Simulation summary

Within r2SCAN, CeCm5N6 in C2/m is found to have a mean atomic volume of 15.9 Å³ per atom.